Calculated properties

Formula	Symmetry	Case	Theory	Remark	Result
Al2Ga4Ag2Mg3	P-3m1	-	r2SCAN	-	interband part of Im ε(ω) at a photon energy of 0.5 eV 56; interband part of Im ε(ω) at a photon energy of 0.75 eV 41; interband part of Im ε(ω) at a photon energy of 1 eV 39; interband part of Im ε(ω) at a photon energy of 1.25 eV 35; interband part of Im ε(ω) at a photon energy of 1.5 eV 37; interband part of Im ε(ω) at a photon energy of 2 eV 38
C3H9Cl3GaOP	Cc	-	r2SCAN+rVV10	without LO-TO splitting	top zone-centre optical mode 3142 cm-1
CdFrSbTe3	P21/m	-	r2SCAN+rVV10	-	occupation n_4d per Cd atom 10; cadmium 4d band centre (filled states only, valence band top at zero) -8.41 eV; occupation n_5s per Sb atom 1.9; antimony 5s band centre (filled states only, valence band top at zero) -8.31 eV; occupation n_5p per Sb atom 2.7; occupation n_5s per Te atom 1.9
AlNiCuB2	Cmmm	2 + 2 superlattice	PBEsol	-	volume per atom 9.8 Å^3/atom
Sc4Zr3O12	P1	-	r2SCAN	-	elastic constant C24 -6.9 GPa; elastic constant C25 -13.8 GPa; elastic constant C26 23.7 GPa; elastic constant C34 21.0 GPa; elastic constant C35 1.1 GPa; elastic constant C36 -19.7 GPa
BiCu4Al7O16	P2/m	-	r2SCAN+U	-	maximum local magnetic moment 0.72 μ_B; saturation magnetisation μ_0M_s 0.00 T; energy change from FM to the most stable non-FM ordering -8 meV per magnetic atom
PaCe2Na3S6	C2/m	-	r2SCAN	-	formation energy per atom -1.95 eV atom⁻¹
PuSc2FeO8	Cmmm	-	r2SCAN+U shifted to the HSE06 gap	-	refractive index along the a axis at 589 nm 2.63; refractive index n_b at 589 nm 2.38; c-axis refractive index at 589 nm 2.88